First-principles data

## As<sub>2</sub>OTi<sub>2</sub> in Cmcm, #63
PBE results
unit cell volume (20 atoms): 468.2 Å³

## BrHS in P2<sub>1</sub>, #4
r2SCAN+D4 results
unit cell volume (6 atoms): 124.8 Å³

## Cu5Sn in C2
r2SCAN results
unit cell volume: 157.6 Å³
number of formula units Z: 2

## NaSrHfNbO6 in P4/nmm
r2SCAN results
unit cell volume (20 atoms): 262.8 Å³

## Bi<sub>2</sub>I<sub>4</sub>O<sub>13</sub> in P2<sub>1</sub>2<sub>1</sub>2<sub>1</sub>, #19
revPBE results
unit cell volume: 1415 Å³
number of formula units Z: 4
volume per atom: 18.62 Å³

## NdCuAl3 in I4mm
MACE-MPA-0 (machine-learned potential) results
unit cell volume (10 atoms): 191.1 Å³

## F<sub>2</sub>SeZr in P-1, #2
r2SCAN+rVV10 results
unit cell volume (48 atoms): 823.7 Å³

## Ag<sub>4</sub>As<sub>3</sub>Zr in P2<sub>1</sub>/m, #11
r2SCAN+rVV10 results
unit cell volume: 581.4 Å³
number of formula units Z: 4
volume per atom: 18.17 Å³

## Co<sub>12</sub>HfSi<sub>8</sub>Ti in P-6m2, #187
r2SCAN+rVV10 results
unit cell volume: 251.1 Å³
number of formula units Z: 1

## Pb2HfNbO6 in Fm-3m
rMS-RPBEl results
unit cell volume (Z = 4): 555.8 Å³
volume per atom: 13.89 Å³

## C<sub>2</sub>PbSi in P3m1, #156
SevenNet-l3i5 (machine-learned potential) results
unit cell volume: 113.9 Å³
number of formula units Z: 2
volume per atom: 14.24 Å³

## tin carbide in P-6m2, #187
r2SCAN results
unit cell volume: 28.97 Å³
number of formula units Z: 1

## Sc8Pd4AgHgIn2 in P2/m
PBEsol results
unit cell volume: 306.7 Å³
number of formula units Z: 1

## LaSnZn in I4/mmm, #139
r2SCAN results
unit cell volume (12 atoms): 317.6 Å³
volume per atom: 26.47 Å³

## KSbSe<sub>2</sub> in P-1, #2
r2SCAN+rVV10 results
unit cell volume: 483.7 Å³
number of atoms in the cell: 16

## alpha-hafnium nitride chloride
rev-vdW-DF2 results
remark: doubtful: two programs disagree under rev-vdW-DF2
unit cell volume (Z = 2): 115.4 Å³
volume per atom: 19.23 Å³